Calculated properties

At the r²SCAN+rVV10 level, CsGdSe₂ in R3̄m shows a band centre from the valence band top (filled shells, Se 4p) of -1.39 eV.
According to r2SCAN, Ta2NbN3 in P-62m has an energy of formation of -1.4 eV/atom.
According to r²SCAN+rVV10, face-centered cubic Al(111) on a monoclinic MoTe₂(001) substrate has a work of separation of 0.465 J/m², a shortest distance across of 2.78 Å and a contact potential of -0.599 eV.
According to r²SCAN+rVV10, PdGeSeS₂ in C2/m has a hole mass (along [101]) of 0.71 m_e, a hole mass (along b) of 1.4 m_e and a hole mass (at 21° from c) of 1.5 m_e.